Formula  Space group  System  Method  Remark  Result  experimental value
tetragonal titanium tungsten silicide TiW4Si3  I4/mcm  -  r²SCAN  -  E_f -0.23 eV per atom  -
orthorhombic SiO2  Pna2_1  -  GW (G0W0 from r2SCAN)  -  computed band gap Eg 9.72 eV  SiO2 (phase not stated): band gap 9.0 eV (indirect)
orthorhombic V2Rh5Ga intermetallic  Pbam  -  r²SCAN  -  net spin moment 0.00 μB/atom  -
monoclinic PtPbS2Se  C2/m  -  r2SCAN+rVV10  -  bulk modulus B 27 GPa  -
amorphous Ge48Se52 (at.%)  -  -  r2SCAN with HSE06's shift  a learned potential made the glass  optical constant n at 1550 nm 3.400  -
Ga3AlAs2Sb2  R3m  -  GGA-PBEsol  -  minimum optical phonon frequency ω_min at the Γ point (imaginary modes negative) 38.33 cm-1  -
orthorhombic Hf3O3N2  Cmc2_1  -  r²SCAN  -  average net Bader charge per Hf atom 2.58 e; average net Bader charge per O atom -1.40 e; average net Bader charge per N atom -1.77 e  -
Sc7Pt2Te2  Imm2  -  r2SCAN+rVV10  -  bulk modulus B 86 GPa  -
tetragonal ZrVAl2 intermetallic  P4/mmm  -  GGA-PBEsol  -  resistivity–mean free path product in the basal plane 10.84 10⁻¹⁶ Ω m²; out-of-plane (c-axis) ρλ product 11.43 10⁻¹⁶ Ω m²; νH 0.287; polycrystalline P-wave velocity 6.506 km/s; isotropic aggregate VS 3.555 km/s; Debye characteristic temperature from elastic data 465.6 K  -
orthorhombic Zn3(OH)2F4  Pnnm  -  r²SCAN  -  number of 2p electrons per fluorine atom in filled states 5.8; occupied F 2p band center relative to the valence band maximum -3.36 eV  -
F-43m InP(110) on Pn-3m Cu2O(110)  -  -  r2SCAN+rVV10  -  shortest interatomic distance across the interface 2.20 Å  -
rhombohedral CsAsF6  R-3  -  r²SCAN  -  centroid of the Cs-projected phonon DOS 58 cm-1; centroid of the As-projected phonon DOS 347 cm-1; centroid of the F-projected phonon DOS 340 cm-1  -
orthorhombic Bi(SO4)F  Pnma  -  r²SCAN  -  electron effective mass 1.30 mₑ  -
tetragonal magnesium gallium aluminum telluride MgGaAlTe4  I-4  -  r2SCAN and r2SCAN+rVV10  -  refractive index n⊥ for polarisation normal to c 2.642; refractive index for polarisation parallel to the c-axis 2.699  -
MoPt2-type VPt2  Immm  under biaxial strain of -0.75% in the (010) plane  MEAM (force field)  -  minimum optical phonon frequency ω_min at the Γ point (imaginary modes negative) 111.4 cm-1  -
Ba2MgAs2  Ibam  -  r2SCAN and r2SCAN+rVV10  -  highest infrared-active longitudinal optical mode frequency 291 cm-1  -
aragonite CaCO3  -  (001) slab, 11.9 Å slab  MS-PBEl  -  VBM depth below vacuum 5.02 eV  -
Sc3Zr3FeTe2  P-62m  -  r²SCAN  With all its spins parallel, the crystal lies 32 meV per spin above this order in r2SCAN, which is far more than in the model. So its spins don't follow the model, and none of these values can be relied on  site-averaged Fe spin moment (incl. induced contributions) 1.5 μB  -
BaSnO3/KNb0.25Sb0.75O3 on SrHfO3(001)  -  -  a dielectric-dependent hybrid+SOC  this method failed a lab check: barrier for electrons  conduction band step from BaSnO3 to KNb0.25Sb0.75O3 -0.479 eV  -
Ag2InAlO4  P-3m1  interstitial H  HSE  -  transition level ε(+1/0) measured from the VBM 1.99 eV; transition level ε(+1/0) measured down from the CBM 0.06 eV  -
CaLa2Se4  I-42d  -  r2SCAN+rVV10  without LO-TO splitting  maximum zone-center phonon frequency (no LO-TO splitting) 189 cm-1  -
Sn3GeTe4  R3m  -  r2SCAN+SOC  -  valence-band spin splitting 17 meV; valence-band linear Rashba/Dresselhaus spin-splitting coefficient 0.45 eV Å; spin-orbit-induced spin splitting in the conduction band 39 meV; conduction-band spin-splitting constant α 1.1 eV Å  -
tetragonal La5AgGa4 intermetallic  P4/mmm  -  r²SCAN  -  imaginary part of the interband dielectric function at 3 eV 9.5; imaginary part of the interband dielectric function at 5 eV 6.6  -
hexagonal yttrium gallium silicide Y10Ga3Si3  P-62m  -  r²SCAN  -  average net Bader charge per Y atom 1.39 e; average net Bader charge per Ga atom -2.31 e; average net Bader charge per Si atom -2.32 e  -
BaPdF6  Fm-3m  -  GGA-PBEsol  without LO-TO splitting  maximum zone-center phonon frequency (no LO-TO splitting) 592 cm-1  -
Y2Ni3Ge2  C2/m  -  r²SCAN  -  computed band gap Eg 0.00 eV  -
tetragonal CaRuSn intermetallic  P4/nmm  (100) slab, 9.0 Å slab  r2SCAN+rVV10  -  E_vac − EF 3.69 eV  -
tetragonal Zn4SeSPo2  I-4  uniaxially strained by +2% along [110]  r²SCAN  -  minimum optical phonon frequency ω_min at the Γ point (imaginary modes negative) 52.95 cm-1  -
trigonal scandium chromium iodide ScCrI6  P-31m  -  r2SCAN+U+rVV10  -  mh (∥ ab) 1.2 mₑ; effective mass of holes in the c direction 1.5 mₑ  -
Ba3Pd4Sb4  Pmmm  -  r2SCAN+rVV10  -  shear modulus 28.6 GPa; modulus of elasticity in tension 75.0 GPa; Poisson's ratio 0.31; mass per unit volume 7.40 g/cc; incompressibility K 64.8 GPa; A^U 0.27  -
tetragonal molybdenum iron silicide Mo4Fe4Si7  I4/mmm  -  PBEsol+DMFT at 600 K with a fixed double counting  -  proportion of states on the magnetic ions at the poorer edge of the DMFT band gap, defined as 0 if the gap is absent or set by a broad band 0.00 %  -
tetragonal WSi2  I4/mmm  -  GGA-PBE  -  a 3.229 Å; lattice parameter c 7.865 Å  a = 3.21, c = 7.829 Å (tetragonal)